{"formula": "(As4S4)(NH3)2", "sg": "P1, no. 1", "xc": "r2SCAN+D4", "unit cell volume (Z = 1) [Å³]": 280.2, "volume per atom [Å³]": 17.51}
{"formula": "ThCr2Si2-type SmCo2Si2", "xc": "MACE-MPA-0 (machine-learned potential)", "unit cell volume [Å³]": 150.8, "number of atoms in the cell": 10}
{"formula": "Ga3AsSb2", "sg": "I-4m2", "xc": "PET-OMat-S (machine-learned potential)", "unit cell volume [Å³]": 334.7, "number of formula units Z": 2}
{"formula": "Sr16Y7Bi8SiO48", "sg": "P-1, no. 2", "xc": "r2SCANh", "unit cell volume (Z = 1) [Å³]": 1160}
{"formula": "TiNbB2", "sg": "Pm, no. 6", "xc": "r2SCAN+SOC", "unit cell volume [Å³]": 43.98, "number of formula units Z": 1}
{"formula": "Cu3Si2", "sg": "R-3m, no. 166", "xc": "r2SCAN", "unit cell volume (hexagonal axes) [Å³]": 182.8, "number of formula units Z": 3, "volume per atom [Å³]": 12.19}
{"formula": "Hf4IrRh3As4", "sg": "P-43m, no. 215", "xc": "PET-OMat-S+D3(BJ) (machine-learned potential)", "unit cell volume [Å³]": 219.3, "number of atoms in the cell": 12}
{"formula": "KIr4As2", "sg": "Cmmm, no. 65", "xc": "r2SCAN", "unit cell volume [Å³]": 273.7, "number of formula units Z": 2}
{"formula": "Sr4SnTe5", "sg": "Imm2", "xc": "r2SCAN", "unit cell volume [Å³]": 740.6, "number of atoms in the cell": 20}
{"formula": "IrRh2Zn", "sg": "Cmmm, no. 65", "xc": "PBEsol", "unit cell volume (8 atoms) [Å³]": 108.5}
{"formula": "Cu3BS4", "sg": "I-42m", "xc": "r2SCAN", "unit cell volume [Å³]": 250.8, "number of atoms in the cell": 16}
{"formula": "rhombohedral BiFeO3", "xc": "r2SCAN+U", "unit cell volume (hexagonal axes, 30 atoms) [Å³]": 375.9, "volume per atom [Å³]": 12.53}
{"formula": "BaCr2O4", "sg": "Pmmn, no. 59", "xc": "r2SCAN+U", "unit cell volume [Å³]": 377.4, "number of formula units Z": 4, "volume per atom [Å³]": 13.48}
{"formula": "HfPt2Se5Te", "sg": "Cm, no. 8", "xc": "PBE+D3(BJ)", "unit cell volume (Z = 2) [Å³]": 409.3}
{"formula": "GaAlP2", "sg": "R3m, no. 160", "xc": "PBE+D3(BJ)", "unit cell volume (hexagonal axes) [Å³]": 243.5, "number of formula units Z": 3}
{"formula": "CaRh2B2", "sg": "Fddd, no. 70", "xc": "MACE-MPA-0 (machine-learned potential)", "unit cell volume (Z = 8) [Å³]": 593.0}